{"compound": "MoPt", "space_group": "Pmma", "method": "vdW-DF2", "unit cell volume (4 atoms) [Å³]": 66.72, "volume per atom [Å³]": 16.68}
{"compound": "Al1 O6 Pb2 Ta1", "space_group": "Fm-3m, No. 225", "method": "DFT-HSE06", "unit-cell volume (Z = 4) [Å³]": 481.5, "volume per atom [Å³]": 12.04}
{"compound": "Cu3 Er1 Se3", "space_group": "P-31m, No. 162", "method": "DFT-r2SCAN", "unit cell volume (Z = 2) [Å³]": 271.5}
{"compound": "In2 S2 Te1", "space_group": "I41md, No. 109", "method": "DFT-r2SCAN", "unit-cell volume (20 atoms) [Å³]": 643.7}